## hexagonal Sc5MnGe3 (scandium manganese germanide) [#193]
DFT-r2SCAN results
crystallographic density Dx: 4.77 g/cm3
E_coh: 4.52 eV/atom
D(EF): 0.62 per eV per atom

## tetragonal BaMnRuAs2 (barium manganese ruthenium arsenide) [#123]
DFT-r2SCAN results
crystallographic density Dx: 6.56 g/cm3
formation energy with respect to competing phases: 1 meV/atom
E_coh: 4.36 eV/atom
D(EF): 0.22 per eV per atom

## monoclinic Cs2PdPt2O4 (cesium palladium platinum oxide) [#12]
r²SCAN+rVV10 results
crystallographic density Dx: 7.55 g/cm3
formation energy with respect to competing phases: 106 meV/atom
E_coh: 4.19 eV/atom

## CrB-type strontium monogermanide
DFT-PBEsol results
crystallographic density Dx: 4.77 g/cm3
D(EF): 0.35 per eV per atom

## tetragonal Ni2CoF6 (nickel cobalt fluoride) [#136]
DFT-r2SCAN results
crystallographic density Dx: 4.77 g/cm3
formation energy with respect to competing phases: 0 meV/atom
E_coh: 4.40 eV/atom

## tetragonal Hf2CN [#123]
DFT-PBEsol results
crystallographic density Dx: 13.52 g/cm3
average nearest-neighbor distance: 2.274 Å
lattice parameter a: 3.216 Å
lattice parameter c: 4.550 Å
average nearest-neighbor distance at the 6-coordinate Hf site: 2.274 Å

## monoclinic CaNi2GaO6 (calcium nickel gallium oxide) [#5]
r²SCAN+rVV10 results
crystallographic density Dx: 4.69 g/cm3
formation energy with respect to competing phases: 23 meV/atom
E_coh: 5.00 eV/atom

## NaCl-type barium selenide, -1% [110] uniaxial strain
DFT-PBEsol results
crystallographic density Dx: 5.114 g/cm3
average nearest-neighbor distance: 3.272 Å
min. Ba–1NN distance: 3.272 Å
longest Ba bond length in the first coordination shell: 3.281 Å
mean lateral strain ε_lat: 0.305 %
experiment: unstrained BaSe (B1, Fm-3m): density 5.02 g/cm³

## cubic Pd-Pt-Cu-Zn compound PdPtCuZn [#216]
DFT-r2SCAN results
crystallographic density Dx: 13.14 g/cm3
formation energy with respect to competing phases: -14 meV/atom
E_coh: 4.22 eV/atom
D(EF): 0.17 per eV per atom

## orthorhombic LuBiO2Te [#63]
r²SCAN+D4 results
crystallographic density Dx: 9.48 g/cm3
formation energy with respect to competing phases: 204 meV/atom

## tetragonal Na2NiRuAs2 (sodium nickel ruthenium arsenide) [#129]
DFT-r2SCAN results
crystallographic density Dx: 5.32 g/cm3
formation energy with respect to competing phases: 7 meV/atom
E_coh: 3.60 eV/atom
D(EF): 0.53 per eV per atom

## CsCl-type OsAl
DFT-r2SCAN results
crystallographic density Dx: 13.40 g/cm3
formation energy with respect to competing phases: 30 meV/atom
E_coh: 6.30 eV/atom
D(EF): 0.62 per eV per atom
experiment: density 13.288 g/cm³ (X-ray)

## rhombohedral Tl4Ba3V4O15 (thallium barium vanadium oxide) [#166]
r²SCAN+U results
crystallographic density Dx: 6.32 g/cm3
formation energy with respect to competing phases: 2 meV/atom

## KLaGeSe4 [P21]
DFT-r2SCAN results
crystallographic density Dx: 4.40 g/cm3
formation energy with respect to competing phases: -32 meV/atom
E_coh: 4.08 eV/atom

## Zr2InH2 [I4/mmm]
DFT-r2SCAN results
crystallographic density Dx: 7.00 g/cm3
formation energy with respect to competing phases: 35 meV/atom
E_coh: 4.20 eV/atom
D(EF): 0.53 per eV per atom

## ZnTh2HfP2N8 [P1]
DFT-PBEsol results
crystallographic density Dx: 7.81 g/cm3

## tetragonal LiTlO2 (lithium thallium oxide) [#141]
DFT-r2SCAN results
crystallographic density Dx: 8.46 g/cm3
E_coh: 3.57 eV/atom

## orthorhombic Nb2BN [#63]
DFT-r2SCAN results
crystallographic density Dx: 7.92 g/cm3
formation energy with respect to competing phases: 33 meV/atom
E_coh: 7.02 eV/atom
D(EF): 0.26 per eV per atom
experiment: density 7.85 g/cm³ (orthorhombic, powder, X-ray density, nitrogen-deficient Nb2BN(1-x), X-ray diffraction)

## orthorhombic Hf2TaO6Br [#63]
r²SCAN+rVV10 results
crystallographic density Dx: 7.64 g/cm3
E_coh: 7.16 eV/atom

## monoclinic ordered K0.5Na0.5BeP [#11]
DFT-r2SCAN results
crystallographic density Dx: 1.83 g/cm3
formation energy with respect to competing phases: 63 meV/atom
E_coh: 3.24 eV/atom

## cubic cadmium selenide [#225]
r²SCAN+rVV10 results
crystallographic density Dx: 7.03 g/cm3
formation energy with respect to competing phases: 59 meV/atom
E_coh: 2.68 eV/atom
D(EF): 0.04 per eV per atom
experiment: CdSe (P63mc): cohesive energy 2.46 eV per atom (Born-Haber cycle); CdSe (hexagonal, P63mc): density 5684 kg/m³ (single crystal, 298 K)

## orthorhombic RbYZnTe3 (rubidium yttrium zinc telluride) [#63]
r²SCAN+rVV10 results
crystallographic density Dx: 5.10 g/cm3
formation energy with respect to competing phases: -2 meV/atom
E_coh: 3.68 eV/atom

## monoclinic sodium nickel oxide
r²SCAN+U results
crystallographic density Dx: 4.80 g/cm3
formation energy with respect to competing phases: -28 meV/atom
experiment: density 4.72 g/cm³ (monoclinic low-temperature form)

## hexagonal Ti-Pt-Al compound Ti3Pt3Al2 [#193]
DFT-r2SCAN results
crystallographic density Dx: 10.29 g/cm3
formation energy with respect to competing phases: 31 meV/atom
E_coh: 5.75 eV/atom
D(EF): 0.48 per eV per atom